DFT (PBEsol) gives Mg2Ga2PN [#74] (remark: doubtful: the cell and its end members may not have kept one structure) a formation energy referenced to the P4/nmm phases of MgGaN and MgGaP of 119.2 meV atom⁻¹.